Calculated properties

## NbCoNiGa [F-43m]
DFT-r2SCAN results
energy above hull: 63 meV/atom
cohesive energy: 4.97 eV/atom
states at Fermi level: 0.52 per eV per atom
unenhanced Sommerfeld coefficient: 4.88 mJ/(mol K²)
density: 8.84 g/cm³

## Hf3Cu4Si4 [Immm]
DFT-r2SCAN results
energy above hull: 2 meV/atom
cohesive energy: 5.38 eV/atom
states at Fermi level: 0.40 per eV per atom
unenhanced Sommerfeld coefficient: 10.3 mJ/(mol K²)
density: 9.38 g/cm³
formation energy with spin-orbit coupling: -0.535 eV/atom

## Ni21Sb2P6 [Fm-3m]
DFT-r2SCAN results
energy above hull: 20 meV/atom
cohesive energy: 4.62 eV/atom
states at Fermi level: 0.52 per eV per atom
unenhanced Sommerfeld coefficient: 35.1 mJ/(mol K²)
density: 8.25 g/cm³
formation energy with spin-orbit coupling: -0.376 eV/atom

## BaSr7Cu3Co5O24 [Cm]
r²SCAN+U results
energy above hull: 108 meV/atom
states at Fermi level: 0.46 per eV per atom
unenhanced Sommerfeld coefficient: 43.2 mJ/(mol K²)
density: 5.88 g/cm³

## Ti3NbRh4 [Pmma]
DFT-r2SCAN results
energy above hull: 78 meV/atom
cohesive energy: 5.96 eV/atom
states at Fermi level: 0.89 per eV per atom
unenhanced Sommerfeld coefficient: 16.80 mJ/(mol K²)
density: 8.93 g/cm³

## La2YNi2 [P4/mbm]
DFT-r2SCAN results
energy above hull: 96 meV/atom
cohesive energy: 4.44 eV/atom
states at Fermi level: 0.95 per eV per atom
unenhanced Sommerfeld coefficient: 11.20 mJ/(mol K²)
density: 6.70 g/cm³

## LaRuB2 [Cmcm]
DFT-r2SCAN results
energy above hull: 120 meV/atom
cohesive energy: 6.11 eV/atom
states at Fermi level: 0.43 per eV per atom
unenhanced Sommerfeld coefficient: 4.00 mJ/(mol K²)
density: 7.53 g/cm³

## ZrCuZn [Immm]
DFT-r2SCAN results
energy above hull: 49 meV/atom
cohesive energy: 3.92 eV/atom
states at Fermi level: 0.53 per eV per atom
unenhanced Sommerfeld coefficient: 3.75 mJ/(mol K²)
density: 7.71 g/cm³

## CaYRh [I4mm]
r²SCAN+rVV10 results
energy above hull: 124 meV/atom
cohesive energy: 4.58 eV/atom
states at Fermi level: 0.46 per eV per atom
unenhanced Sommerfeld coefficient: 3.27 mJ/(mol K²)
density: 5.00 g/cm³

## PdPtAgGa [P4mm]
DFT-r2SCAN results
energy above hull: 38 meV/atom
cohesive energy: 4.32 eV/atom
states at Fermi level: 0.26 per eV per atom
unenhanced Sommerfeld coefficient: 2.48 mJ/(mol K²)
density: 13.01 g/cm³
formation energy with spin-orbit coupling: -0.424 eV/atom

## La2Mn2C2N [C2/m]
DFT-r2SCAN results
energy above hull: 117 meV/atom
cohesive energy: 5.40 eV/atom
states at Fermi level: 0.39 per eV per atom
unenhanced Sommerfeld coefficient: 6.37 mJ/(mol K²)
density: 6.97 g/cm³

## LaAuGa [P-6m2]
DFT-r2SCAN results
energy above hull: 22 meV/atom
cohesive energy: 4.28 eV/atom
states at Fermi level: 0.45 per eV per atom
unenhanced Sommerfeld coefficient: 3.21 mJ/(mol K²)
density: 9.50 g/cm³
formation energy with spin-orbit coupling: -0.906 eV/atom